According to DFT (PBEsol), Al1 B4 Ga1 Mn4 (C2/m) (remark: another spin order may be lower) has a magnetic moment per formula unit of 1.58 μB.